Calculations on Ba2Mg3Si (R-3m) with SevenNet-0 (machine-learned potential) yield a conventional cell volume (hexagonal axes, Z = 3) of 531.6 Å³ and a volume per atom of 29.53 Å³. Calculations on PbCdF4 (P4/mmm) with SevenNet-l3i5 (machine-learned potential) yield a conventional cell volume (Z = 1) of 94.96 Å³. Calculations on Hf3TaRu2 (P4/mmm) with DFT-r2SCAN yield a conventional cell volume (6 atoms) of 107.2 Å³ and a volume per atom of 17.87 Å³. With DFT-r2SCAN, we obtain for InGa3AlP4Sb (Pm) a conventional cell volume (20 atoms) of 458.4 Å³ and a volume per atom of 22.92 Å³. Calculations on CdTi2Si (R-3m) with DFT (LDA) yield a conventional cell volume (hexagonal axes, 12 atoms) of 208.7 Å³. With DFT-PBE, we obtain for wolframite-type scandium tantalate a conventional cell volume of 143.1 Å³ and a number of atoms in the cell of 12. Calculations on delafossite copper scandium oxide (R-3m) with DFT-r2SCAN yield a conventional cell volume (hexagonal axes) of 152.5 Å³ and a number of atoms in the cell of 12. Calculations on LaCoGe3 (I4mm) with DFT (LDA) yield a conventional cell volume of 176.9 Å³, a number of atoms in the cell of 10 and a volume per atom of 17.69 Å³. Calculations on GaInO3 (Cm) with DFT-PBE yield a conventional cell volume (20 atoms) of 253.5 Å³. With DFT-r2SCAN, we obtain for Sr2CuZn3 (Fmmm) a conventional cell volume of 1176 Å³ and a number of atoms in the cell of 48. Calculations on TaNb3C4 (Pm-3m) with DFT-PBEsol yield a conventional cell volume of 87.92 Å³ and a number of formula units Z of 1. With DFT-PBEsol, we obtain for WMoRu5Ag (Amm2) a conventional cell volume of 225.7 Å³ and a number of atoms in the cell of 16. Calculations on Ca2Pb (dicalcium plumbide) (Pnma) with DFT-PBE yield a conventional cell volume of 397.3 Å³, a number of atoms in the cell of 12 and a volume per atom of 33.11 Å³. With DFT-PBEsol, we obtain for SrMg2CO (P3m1) a conventional cell volume of 77.42 Å³, a number of formula units Z of 1 and a volume per atom of 15.48 Å³. Calculations on SrFeO2 (P4/mmm) with DFT-r2SCAN yield a conventional cell volume of 54.61 Å³ and a number of formula units Z of 1. With GFN1-xTB (tight binding), we obtain for Mo3S2Se4 (Cm) (remark: doubtful: it relaxed to a cell whose proportions differ from the given one's by over 8%) a conventional cell volume (Z = 2) of 345.3 Å³. Calculations on TiMoN2 (P-6m2) with RPBE yield a conventional cell volume (Z = 1) of 46.91 Å³. With DFT-r2SCAN, we obtain for Cu11ZnGa4 (Pm-3m) a conventional cell volume (16 atoms) of 196.8 Å³. Calculations on TiAl3-type Pd3In with PET-OMAD-S (machine-learned potential) yield a conventional cell volume (Z = 2) of 125.2 Å³ and a volume per atom of 15.65 Å³. With PET-OMat-S (machine-learned potential), we obtain for Ti2FeCo (P4/mmm) a conventional cell volume of 52.18 Å³ and a number of atoms in the cell of 4. Calculations on AuSiNS (Pc) with r2SCAN+rVV10 yield a conventional cell volume of 1258 Å³, a number of atoms in the cell of 80 and a volume per atom of 15.73 Å³. With DFT-r2SCAN, we obtain for NaPt3O6 (Cmmm) a conventional cell volume of 231.2 Å³, a number of atoms in the cell of 20 and a volume per atom of 11.56 Å³. Calculations on LiSbTe2 (R-3m) with PET-OMAD-S (machine-learned potential) yield a conventional cell volume (hexagonal axes) of 327.7 Å³ and a number of formula units Z of 3. Calculations on Zr2Te (P6_3/mmc) with r2SCAN+SOC yield a conventional cell volume of 147.4 Å³ and a number of atoms in the cell of 6.